When Co4MnS8 in C2/m, monoclinic (at T = 300 K) is calculated with r2SCAN (remark: metallic, and in good metals electrons carry most of the heat; the lattice part leaves out scattering by electrons, so may be too high), the lattice thermal conductivity (kL) is 11 W/m-K, the κ_lat without phonon-isotope scattering is 11 W/m-K, the phonon thermal conductivity for a grain size of 100 nm is 7.1 W/m-K, the lattice component of thermal diffusivity is 4.5 mm²/s, the CV per unit volume is 2.33 MJ/(m³ K) and the heat-capacity-weighted anharmonic linewidth (% of frequency) is 0.80. We ran r2SCAN on the (001) surface of Sr5Rh14B10 in Fmmm, orthorhombic (terminated by 3 Rh, with 2 B and Sr beneath and, on the other side, Sr-terminated, with 2 B beneath) and found that its average surface energy is 2.02 J/m^2 and its average tensile surface stress (τ11 + τ22)/2 is -0.1 N/m. We ran HSE06 + SOC on the Al0.875Ga0.125P0.6875Sb0.3125–GaAs heterointerface, (001) orientation, at the in-plane lattice constant of GaAs and found that its conduction-band offset (GaAs minus Al0.875Ga0.125P0.6875Sb0.3125) is -0.031 eV, its valence-band offset (Al0.875Ga0.125P0.6875Sb0.3125 minus GaAs) is -0.125 eV, its theoretical band gap Eg of Al0.875Ga0.125P0.6875Sb0.3125 is 1.460 eV and its theoretical band gap Eg of GaAs is 1.304 eV. We ran r²SCAN with HSE06 band edges on TiSi2 on Si(001), with segregated Al (remark: this method failed its lab check) and found that its Schottky barrier to the conduction band is 0.52 eV and its Schottky barrier to the valence band is 0.60 eV. We ran r2SCAN on NiBe in Cmcm, orthorhombic and found that its total magnetic moment per atom is 0.00 μB per atom. We ran r2SCAN on NiRhSn2 in Pmc2_1, orthorhombic and found that its Sn 5p orbital occupancy per atom is 2.6 and its Sn 5p-band center vs. EF (occupied states) is -3.39 eV. When Ca2LaAg2Al7 in R-3m, rhombohedral is calculated with r2SCAN, the a is 5.632 Å, the c lattice constant is 26.82 Å, the mass density is 4.217 g cm⁻³ and the average distance from each atom to its closest neighbor is 2.852 Å. We ran r²SCAN+rVV10 on the Mössbauer hyperfine parameters of 121Sb in AuSnSb2 in Cmmm, orthorhombic and found that its Sb isomer shift δ (vs. InSb) is -1.70 mm/s, its e²qQ for Sb is -3.43 mm/s, its EFG tensor eigenvalue Vzz for Sb is 7.82 ×10²¹ V/m² and its EFG asymmetry parameter η at the Sb site is 0.42.